Computed values

When Biᵢ in kyawthuite (BiSbO₄) in No. 15 is calculated with r2SCAN with HSE06 band edges (remark: further charges may be stable), the ZPL energy for hole capture by the +2 charge state is 3.21 eV, the E_rel (h⁺ capture at q = +2) is 0.77 eV, the average phonon energy for hole capture in charge state +2 is 38 meV, the lower-bound Huang-Rhys factor for capture of a hole by the defect with charge +2 is 20.1, the classical hole capture barrier (q = +2) is 1.93 eV and the emission peak energy for radiative hole capture in charge state +2 is 2.44 eV.
When Cr_{Mg} in MgGeAs₂ in No. 122 is calculated with HSE, the ZPL energy for hole capture by the -1 charge state is 1.29 eV, the E_rel (h⁺ capture at q = -1) is 0.11 eV, the emission peak energy for radiative hole capture in charge state -1 is 1.17 eV and the emission linewidth at 300 K for hole capture by the -1 charge state is 0.18 eV.
When V_{O} in Ba₂(BO₃)Br in No. 164 is calculated with r2SCAN with HSE06 band edges (remark: further charges may be stable), the ZPL energy for hole capture by the +1 charge state is 2.62 eV and the E_rel (h⁺ capture at q = +1) is 1.90 eV.
When Sb_{Se} in BaAsSe₃ in No. 14 (site 4e at 0.36 0.5 0.27) is calculated with r2SCAN+rVV10 with HSE06 band edges (remark: further charges may be stable), the ZPL energy for hole capture by the -1 charge state is 1.25 eV, the E_rel (h⁺ capture at q = -1) is 0.27 eV, the average phonon energy for hole capture in charge state -1 is 20 meV and the emission peak energy for radiative hole capture in charge state -1 is 0.98 eV.